InAg$_{4}$Mg$_{5}$ in P4/mmm, no. 123 by r²SCAN => volume of the conventional unit cell (Z = 1) 189.4 Å³, volume per atom 18.94 Å³
MgAl in Imma by PBE => cell volume V (16 atoms) 310.0 Å³, volume per atom 19.37 Å³
Ir$_{4}$P$_{4}$Te$_{3}$S in R3, no. 146 by LDA => unit cell volume (hexagonal axes) 624.9 Å³, number of formula units Z 3
Pb4SnS5 in I4/mmm by revTPSS => unit cell volume 517.7 Å³, number of atoms in the cell 20, volume per atom 25.88 Å³
ordered Ca$_{0.5}$Sr$_{0.5}$SnO$_{3}$ in P4/mmm, no. 123 by PBEsol => unit cell volume 132.2 Å³, number of atoms in the cell 10
Zn2Al2Ge in I4/mmm by vdW-DF-cx => volume of the unit cell 160.0 Å³, number of atoms in the cell 10, volume per atom 16.00 Å³
Cd$_{2}$MgSSe$_{2}$ in Cmc2$_{1}$, no. 36 by MACE-MPA-0 (machine-learned potential) => unit cell volume 667.8 Å³, number of formula units Z 4, volume per atom 27.82 Å³
AlGeO$_{3}$ in P-31m, no. 162 by r²SCAN => unit cell volume (Z = 2) 116.5 Å³
Cr3Mo3Ge2 in R32 by PBEsol => unit-cell volume (hexagonal axes, 24 atoms) 318.6 Å³
bct Si in I4/mmm, no. 139 by WC => cell volume 172.2 Å³, number of atoms in the cell 8
ordered GaP$_{0.5}$Sb$_{0.5}$ in P-4m2, no. 115 by PBE+D3 => conventional cell volume (4 atoms) 99.35 Å³
Rb2UO4 in I4/mmm by HSE06 => cell volume (Z = 2) 265.5 Å³, volume per atom 18.97 Å³
TiWGeSi$_{3}$ in P4/mmm, no. 123 by PBEsol => volume of the unit cell (12 atoms) 167.7 Å³, volume per atom 13.97 Å³
Al2O3 in Pna21 by HSE06 => conventional cell volume (40 atoms) 358.0 Å³
LiBaP in P63/mmc by r2SCAN+rVV10 => volume of the unit cell 152.2 Å³, number of atoms in the cell 6
NbBiO$_{4}$ in Cmc2$_{1}$, no. 36 by SevenNet-0 (machine-learned potential) => unit cell volume 349.3 Å³, number of formula units Z 4
TiZrBi$_{2}$O$_{7}$ in P4$_{1}$, no. 76 by r2SCANh => unit-cell volume 612.5 Å³, number of atoms in the cell 44
Ni$_{9}$Fe$_{2}$Ta in P4/mmm, no. 123 by r²SCAN => cell volume (Z = 1) 135.0 Å³
ordered Hg$_{0.8}$Mg$_{0.2}$Se$_{0.2}$Te$_{0.8}$ in R3m, no. 160 by N12 => unit cell volume (hexagonal axes, 30 atoms) 1013 Å³
TeI$_{2}$ in P4$_{2}$/mnm, no. 136 by PBE+D3(BJ) => cell volume V (6 atoms) 279.1 Å³, volume per atom 46.51 Å³
ferroelectric LiTaO3 in R3c by PBEsol => unit cell volume (hexagonal axes) 315.8 Å³, number of atoms in the cell 30
beta-PbO2 in P42/mnm by PBE => conventional cell volume (Z = 2) 88.86 Å³
ordered Cd$_{0.5}$Mg$_{0.5}$S$_{0.25}$Te$_{0.75}$ in P3m1, no. 156 by PBEsol => volume of the unit cell (8 atoms) 247.9 Å³
Ga$_{2}$InLuO$_{6}$ in Cm, no. 8 by PBE => unit cell volume (Z = 2) 249.2 Å³